## ordered Mg2Si0.5Ge0.5O4 [No. 156]
PBEsol results
unit-cell volume (14 atoms): 150.3 Å³

## PtSe3Sn [No. 12]
r2SCAN+rVV10 results
unit-cell volume (20 atoms): 536.6 Å³

## TaCoSi [P42/mmc]
PBEsol results
unit-cell volume (Z = 2): 89.35 Å³

## Mg2S4Si [No. 227]
PBEsol results
unit-cell volume (56 atoms): 1039 Å³

## SrSn2Te3 [P-3m1]
r2SCAN results
unit-cell volume (6 atoms): 207.0 Å³
volume per atom: 34.49 Å³

## Al2MoO6 [No. 14]
r2SCAN results
unit-cell volume (72 atoms): 731.5 Å³

## PtSi4TiZr2 [No. 6]
r2SCAN results
unit-cell volume: 128.9 Å³
number of formula units Z: 1

## AsBr3Cl2Mg4 [No. 189]
r2SCAN results
unit-cell volume (Z = 1): 264.1 Å³

## Fr3GeS3 [C2/m]
r2SCAN+rVV10 results
unit-cell volume: 1015 Å³
number of atoms in the cell: 28

## CeORuSb [No. 129]
MACE-MPA-0 (machine-learned potential) results
unit-cell volume (8 atoms): 150.0 Å³

## In3MgSr2 [No. 8]
r2SCAN results
unit-cell volume: 361.1 Å³
number of formula units Z: 2
volume per atom: 30.09 Å³

## ordered Mg0.5Cd0.5BeS2 [No. 156]
r2SCAN results
unit-cell volume (8 atoms): 151.8 Å³

## MoAu2 [C2/c]
MACE-MPA-0 (machine-learned potential) results
unit-cell volume: 202.8 Å³
number of atoms in the cell: 12

## F6NaP [No. 225]
r2SCAN results
unit-cell volume (Z = 4): 467.2 Å³

## Zr2Sn [Pnma]
LDA results
unit-cell volume (Z = 4): 255.0 Å³

## GeS3SeSi [No. 1]
PET-MAD-S 1.6+D3(BJ) (machine-learned potential) results
unit-cell volume: 159.3 Å³
number of formula units Z: 1